Calculations on CsGdMnS₃ [Cmcm] with r²SCAN+rVV10 yield a net moment of 0.00 μB/atom.
Calculations on Tm3GeC [Cmcm] with r2SCAN meta-GGA (remark: 4f moments left out; the magnetic order is undecided) yield a net moment of 0.23 μB/atom.
Calculations on MnCo2Ge [Fm-3m] (-0.8% biaxial strain in the (001) plane) with TASK yield a net moment of 1.30 μB/atom. Measurements on unstrained MnCo2Ge (Fm-3m) find a saturation moment per atom of 1.27 μB (low temperature compared to Tc, SQUID magnetometry).
With r²SCAN+U, we obtain for CsTiF₄ [P4/nmm] a net moment of 0.00 μB/atom.
Calculations on TiTa2N3 [P63/mmc] with r2SCAN meta-GGA yield a net moment of 0.00 μB/atom.
With r2SCAN meta-GGA, we obtain for Ti₄VN [Cmc2₁] a net moment of 0.18 μB/atom.
Calculations on theta-tantalum mononitride with r2SCAN meta-GGA yield a net moment of 0.00 μB/atom.
Calculations on MnAu2 [I4/mmm] (on the lattice of TiAu2) with r²SCAN+rVV10 yield a net moment of 1.40 μB/atom. Experimentally, unstrained MnAu2 (I4/mmm) has a saturation moment per atom of 1.16 μB (in a saturating field, field-induced ferromagnetic state, above 20 kOe).